Calculated properties

Formula, Symmetry, System, Method, Mobility of electrons at 300 K by AMSET [cm²/(V s)], Mobility of electrons at 300 K by AMSET along the second-best axis [cm²/(V s)], Share of polar phonons in the pure crystal's scattering of electrons at 300 K [%], Rate at which polar phonons scatter electrons in the pure crystal at 300 K [per ps], Mobility with 10¹⁹ electrons per cm³ at 300 K by AMSET [cm²/(V s)], Conductivity with 10¹⁹ electrons per cm³ at 300 K by AMSET [S/cm]
Cu4TiTeSe3, R3m, "temperature: 300, bands: hse06, carriers: electrons, doping: 19", "AMSET without the carriers' screening of phonons (r2SCAN's bands fitted to HSE06's, with spin-orbit coupling)", 15, 17, 66, 27.6, 9, 14